Compound	Symmetry	Theory	Calculated band-gap energy [eV]
LiBGeO$_{4}$	I-4, No. 82	HSE06@PBE	6.7
BaB2O2F4	C2	HSE06	8.4
Sc$_{2}$Se$_{2}$S	Immm, No. 71	HSE06	1.1
Pb$_{2}$ZnTe$_{3}$	P-3m1, No. 164	HSE06	0.0